r2SCAN meta-GGA predicts that Ag5Fe4Ga3Se12 [I-4] has a unit-cell volume of 1165 Å³ and a number of formula units Z of 2.

r2SCAN+rVV10 predicts that Pb6MgGe7O21 [#148] has a cell volume (hexagonal axes) of 2992 Å³ and a number of atoms in the cell of 210.

r2SCAN meta-GGA gives Ba5Ti3O11 [Amm2] a unit cell volume of 1122 Å³ and a number of formula units Z of 4.

MACE-MPA-0 (machine-learned potential) gives ZrNb2N3 [#155] a unit cell volume (hexagonal axes, 36 atoms) of 404.9 Å³.

HSE06 hybrid DFT predicts that HgHfF6 [#148] has a volume of the unit cell (hexagonal axes) of 475.2 Å³ and a number of atoms in the cell of 24.

r2SCAN meta-GGA gives SrTaO3 [#140] a cell volume V of 261.4 Å³, a number of formula units Z of 4 and a volume per atom of 13.07 Å³.

r2SCAN meta-GGA predicts that AlPO4 [#4] has a cell volume of 184.2 Å³, a number of atoms in the cell of 12 and a volume per atom of 15.35 Å³.

r2SCAN+rVV10 predicts that Rb2AsHCl6 [Cm] has a unit cell volume of 521.4 Å³ and a number of atoms in the cell of 20.

r2SCAN+rVV10 gives CuBe2AlTe4 [#121] a cell volume V of 395.4 Å³ and a number of formula units Z of 2.

DFT (PBEsol) predicts that zinc-blende AlAs [F-43m] has a cell volume V (Z = 4) of 183.4 Å³ and a volume per atom of 22.92 Å³.

MACE-MPA-0 (machine-learned potential) gives Bi3SbO8 [P-1] a cell volume V (12 atoms) of 180.4 Å³.

r2SCAN meta-GGA predicts that Cs4Cu2Cd5S8 [#30] has a cell volume of 1083 Å³, a number of atoms in the cell of 38 and a volume per atom of 28.50 Å³.

DFT (PBEsol) gives Ca3Cd2 [#164] a cell volume V (Z = 1) of 157.0 Å³.

r2SCAN meta-GGA gives Zr3GeO8 [#121] a unit cell volume of 264.4 Å³, a number of formula units Z of 2 and a volume per atom of 11.02 Å³.

r2SCAN meta-GGA gives BaRu2Sn2 [#139] a unit cell volume of 242.8 Å³ and a number of formula units Z of 2.

DFT (PBEsol) gives Sr2P2O7 [C2/m] a volume of the conventional unit cell of 321.7 Å³, a number of atoms in the cell of 22 and a volume per atom of 14.62 Å³.

SevenNet-0 (machine-learned potential) gives AcCuF6 [#12] a unit-cell volume of 206.8 Å³ and a number of formula units Z of 2.

PET-OMat-S (machine-learned potential) gives Ni3O4 spinel (remark: not the ground state) a volume of the conventional unit cell (Z = 8) of 574.1 Å³ and a volume per atom of 10.25 Å³.

r2SCAN meta-GGA gives Ti2Mn2FeAl [#63] a cell volume V of 344.9 Å³ and a number of formula units Z of 4.

r2SCAN meta-GGA gives LiTiIrPd [#216] a unit-cell volume of 221.0 Å³ and a number of atoms in the cell of 16.

SCAN predicts that hcp Ni [#194] has a volume of the conventional unit cell (2 atoms) of 20.79 Å³.

r2SCAN+rVV10 gives CdV2O5Cl2 [#11] a unit-cell volume of 335.0 Å³, a number of formula units Z of 2 and a volume per atom of 16.75 Å³.

r2SCAN meta-GGA predicts that Ba5Zr2N6 [#2] has a unit cell volume of 567.3 Å³, a number of formula units Z of 2 and a volume per atom of 21.82 Å³.

r2SCAN meta-GGA predicts that Ti7B3 [#11] has a volume of the conventional unit cell (Z = 2) of 266.8 Å³.

PET-OMat-S (machine-learned potential) predicts that SnSi2CGe2 [Imm2] has a volume of the conventional unit cell of 235.9 Å³ and a number of atoms in the cell of 12.

r2SCAN meta-GGA gives Ba3YTc2O9 [#194] a unit cell volume of 438.0 Å³ and a number of formula units Z of 2.

MACE-MPA-0 (machine-learned potential) gives Hf4SnGeSi2O16 [#115] a cell volume V (24 atoms) of 285.0 Å³.

r2SCAN+rVV10 gives MgAlC [#166] a unit cell volume (hexagonal axes) of 245.3 Å³ and a number of atoms in the cell of 18.

DFT (PBEsol) gives Ta2Nb2AsP3 [Cm] a unit-cell volume (16 atoms) of 254.2 Å³.

DFT-LDA gives CdCl2-type NiCl2 a volume of the unit cell (hexagonal axes) of 162.3 Å³ and a number of formula units Z of 3.

Stillinger-Weber (force field) predicts that Zn3HgSe4 [#160] has a conventional cell volume (hexagonal axes) of 576.5 Å³ and a number of formula units Z of 3.

r2SCAN meta-GGA gives TiTa2N3 [P63/mmc] a unit cell volume (Z = 2) of 123.7 Å³ and a volume per atom of 10.31 Å³.